Computed values

Bi2TeS2 (R-3m), temperature: 300, mass of: Te, mass: 79.0; Boltzmann equation in r²SCAN+rVV10, with Te's mass set to 79; directionally averaged κL at room temperature from the r2SCAN phonon BTE with one element's mass altered 1.83 W m-1 K-1; largest principal value of the r2SCAN BTE lattice thermal conductivity tensor at room temperature with the mass of one element artificially altered 2.36 W m-1 K-1; κ_lat along the lowest-conductivity axis (T = 300 K, BTE, r²SCAN, mass of one atomic species changed) 0.77 W m-1 K-1; κ_lat anisotropy ratio (max/min) at room temperature from the r2SCAN phonon BTE with mass substitution on a single element 3.08; κ_lat (avg., isotopically pure, 300 K, r2SCAN-BTE, mass of one element modified) 1.83 W m-1 K-1; average frequency-normalised phonon broadening at room temperature from Boltzmann transport in r2SCAN with a modified mass for one element 5.19 %
barium lead fluoride (BaPb2F6) (Immm); PET-MAD-S 1.6 (machine-learned potential); heat of formation -3.13 eV per atom
vanadium nickel silicide (V6NiSi) (Pm-3); DFT-r2SCAN; stiffness coefficient c11 366 GPa; stiffness coefficient c12 127 GPa; stiffness coefficient c44 89.8 GPa
Co4CuPt3Ni6 intermetallic (P1); MACE-MPA-0 (machine-learned potential); modulus of rigidity (Hill average) 93.25 GPa; aggregate Young's modulus Y (VRH) 243.1 GPa; ω_max(Γ) of the simulation cell 250.8 1/cm; energy relative to the composition-weighted average of Co2Pt2Ni3 and Co2Cu2Ni3 in their C2/m forms -0.842 meV/atom; Hill-averaged Poisson ratio 0.304; longitudinal wave velocity of the polycrystalline aggregate 5.245 km s⁻¹
magnesium tin sulfide (Mg2SnS4) (Pnma), Sn_Mg, Wyckoff position 4a at (0, 0, 0), chemical potentials most favourable to the defect; r²SCAN with HSE06 band edges (remark: further charges may be stable); formation energy E_f of the defect with charge +2 for a Fermi level at the top of the valence band -2.36 eV; formation energy E_f of the defect with charge +1 for a Fermi level at the top of the valence band -0.83 eV; formation energy E_f of the defect with charge 0 for a Fermi level at the top of the valence band 0.92 eV
La2Si2O7 (P1), at 300 kelvin; DFT-r2SCAN; cubic force at classical thermal amplitudes (% of harmonic) 14; four-phonon share of heat-carrying phonon scattering in per cent 11; Wigner coherence term as a percentage of total κL 15
CdBeS2 (I-42d), at 300 K; DFT-r2SCAN; cubic force at classical thermal amplitudes (% of harmonic) 19; four-phonon share of heat-carrying phonon scattering in per cent 9; Wigner coherence term as a percentage of total κL 1
ZrNbO4F (P2221), holes; HSE06 with spin–orbit coupling; (PF/τ)_max (300 K) 14 ×10¹⁰ W/(m K² s); (PF/τ)_max (600 K) 35 ×10¹⁰ W/(m K² s); (PF/τ)_max (900 K) 52 ×10¹⁰ W/(m K² s)
thallium barium telluride (Tl4BaTe7) (P4/mbm); r²SCAN+rVV10; heat of formation -0.54 eV per atom
MgTiAl2 intermetallic (P4/mmm); DFT-r2SCAN; real part of the dielectric constant at a wavelength of 633 nm 4.3; imaginary dielectric function ε2(633 nm) 21
Ca2Ti3Ge4 (P21/c); DFT-PBEsol; V/N 18.6 Å³/atom
SrScIrO6 (P312); DFT-r2SCAN; average Bader volume of Sr 17.6 Å³; average Bader volume of Sc 8.4 Å³; average Bader volume of Ir 10.1 Å³; average Bader volume of O 15.4 Å³